{"compound": "Fe₂Co₃Ni₃", "space_group": "P4mm", "method": "PET-OMat-S (machine-learned potential)", "volume of the conventional unit cell [Å³]": 88.02, "number of formula units Z": 1, "volume per atom [Å³]": 11.00}
{"compound": "Sc₄MnAg₃", "space_group": "P4/mmm", "method": "r²SCAN", "cell volume [Å³]": 158.4, "number of formula units Z": 1}